Calculated properties

When Tl<sub>2</sub>Po<sub>3</sub> in C2/c is calculated with r2SCAN+rVV10, the conventional cell volume (Z = 4) is 715.8 Å³.